Q: What does PET-MAD-S 1.6+D3(BJ) (machine-learned potential) give for Al5InP4As2 in Cm, monoclinic?
A: The volume of the unit cell is 523.9 Å³, the number of formula units Z is 2 and the volume per atom is 21.83 Å³.

Q: What does PBE+D2 give for ScTiCu2 intermetallic in P4/mmm, tetragonal?
A: The unit-cell volume (4 atoms) is 63.60 Å³.

Q: What does PBEsol give for RbH2PO3Te in Cm, monoclinic?
A: The cell volume V (Z = 2) is 277.6 Å³ and the volume per atom is 17.35 Å³.

Q: What does r2SCAN give for Fe3Co intermetallic in Immm, orthorhombic?
A: The volume of the conventional unit cell (Z = 2) is 92.08 Å³.

Q: What does MACE-MPA-0 (machine-learned potential) give for the sodium lithium osmium oxide Na2LiOs2O6 in R-3, rhombohedral (remark: doubtful: it relaxed to a cell whose proportions differ from the given one's by over 8%)?
A: The cell volume (hexagonal axes, Z = 3) is 391.6 Å³.

Task: estimate the PET-MAD-S 1.6+D3(BJ) (machine-learned potential) result for the indium telluride InTe in P6_3/mmc, hexagonal.
Answer: unit cell volume 283.4 Å³ and number of atoms in the cell 8

Q: What does HSE06 give for the barium zinc oxide BaZnO2 in P3_121, trigonal?
A: The cell volume is 202.5 Å³ and the number of atoms in the cell is 12.

Task: estimate the PBEsol result for Hf2MnCo intermetallic in I4mm, tetragonal.
Answer: unit-cell volume (Z = 8) 478.1 Å³

Task: estimate the r2SCAN result for Ba2CaSn2 intermetallic in C2/m, monoclinic.
Answer: volume of the conventional unit cell 788.4 Å³, number of formula units Z 4 and volume per atom 39.42 Å³

Q: What does r2SCAN+U give for BeFe2(TeO3)4 in Cc, monoclinic?
A: The volume of the unit cell is 1162 Å³ and the number of atoms in the cell is 76.

Task: estimate the r2SCAN result for ScGaSiO5 in Pnma, orthorhombic.
Answer: unit cell volume (Z = 4) 393.0 Å³ and volume per atom 12.28 Å³

Q: What does PBE+D3 give for TeSe3 in Im-3m?
A: The volume of the conventional unit cell is 198.1 Å³, the number of formula units Z is 2 and the volume per atom is 24.76 Å³.

Q: What does r2SCAN give for Sc4Ru7Ge6 in Im-3m?
A: The cell volume V is 533.5 Å³ and the number of formula units Z is 2.

Q: What does PBE+D3(BJ) give for zinc-blende BP in F-43m?
A: The cell volume V is 91.61 Å³ and the number of atoms in the cell is 8.

Task: estimate the MACE-MPA-0 (machine-learned potential) result for Pb2InAsO6 in P4/mmm.
Answer: cell volume (10 atoms) 136.3 Å³

Q: What does PBEsol give for the gallium aluminum nitride GaAl3N4 in P-43m, cubic?
A: The cell volume V is 86.19 Å³, the number of formula units Z is 1 and the volume per atom is 10.77 Å³.

Q: What does vdW-DF3-opt1 give for Tl2HgSnTe4 in I-42m?
A: The cell volume V (16 atoms) is 507.3 Å³.

Task: estimate the vdW-DF2 result for Ni2CoCuIn8 intermetallic in P422, tetragonal.
Answer: cell volume 265.8 Å³ and number of formula units Z 1

Task: estimate the LDA result for the indium gallium selenide InGaSe2 in P4_2/m, tetragonal.
Answer: unit-cell volume 261.7 Å³ and number of formula units Z 2

Q: What does r2SCAN+U give for the calcium lanthanum titanium oxide CaLa3Ti4O12 in Pm, monoclinic?
A: The cell volume (Z = 1) is 244.6 Å³.

Q: What does r2SCAN give for Tc3Ni in P63/mmc?
A: The unit cell volume is 105.4 Å³ and the number of atoms in the cell is 8.

Q: What does LDA give for the bismuth iron aluminum oxide Bi2FeAlO6 in I4/m, tetragonal?
A: The volume of the unit cell is 208.7 Å³, the number of atoms in the cell is 20 and the volume per atom is 10.44 Å³.

Q: What does r2SCAN give for Ta5Ru intermetallic in C2/m, monoclinic?
A: The conventional cell volume is 205.7 Å³ and the number of atoms in the cell is 12.

Task: estimate the LDA result for NiBr2 in R-3m (remark: doubtful).
Answer: volume of the unit cell (hexagonal axes) 179.4 Å³ and number of atoms in the cell 9